First-principles data

[DFT (r2SCAN)] Co5Si3 in P63/mcm: volume = 11 Å³/atom
[DFT-PBEsol] cubic ordered Sc0.25In0.75N in #215: volume = 15 Å³/atom
[GFN1-xTB (tight binding)] rhombohedral Ga2Al3NP4 in #160: volume = 20 Å³/atom
[r²SCAN+rVV10] hexagonal TlTaS2 in #194: volume = 20 Å³/atom
[PBE0] palladium cobalt oxide delafossite: volume = 10 Å³/atom
[DFT (r2SCAN)] tetragonal YIn4P5 in #119: volume = 27 Å³/atom
[DFT (r2SCAN)] Pt2GaBi in P21/m: volume = 19 Å³/atom
[DFT-PBEsol] CsKH2I4 in I422: volume = 38 Å³/atom
[PET-OMat-S (machine-learned potential)] tetragonal CaAgGaAl2 in #107: volume = 20 Å³/atom
[r²SCAN+rVV10] monoclinic Pb3Sn4S8 in #12: volume = 26 Å³/atom
[DFT (r2SCAN)] tetragonal TaNb4Ni4P4 in #87: volume = 13 Å³/atom
[DFT (r2SCAN)] tetragonal Tl4WO5 in #79: volume = 18 Å³/atom
[DFT (r2SCAN)] hexagonal Ti6VSb2 in #189: volume = 18 Å³/atom
[DFT (r2SCAN)] monoclinic Y4CTe2Se in #10: volume = 25 Å³/atom
[DFT (r2SCAN)] orthorhombic NiCu6Au5 in #65: volume = 14 Å³/atom
[DFT (r2SCAN)] VMn4Ni15 in P4/mmm: volume = 11 Å³/atom